Calculated properties

Within rVV10, AsS5F (space group P1) is found to have a cell volume of 162.5 Å³ and a number of atoms in the cell of 7.

GaAlPSe (space group P-3m1) was studied in optB86b-vdW, where its unit cell volume (8 atoms) equals 182.6 Å³ and its volume per atom equals 22.82 Å³.